Calculated properties

As₂Ir₂La (P4/nmm), La 3d, reference: fcc lanthanum, in space group 225 by r²SCAN → initial-state contribution to the core-level shift -0.52 eV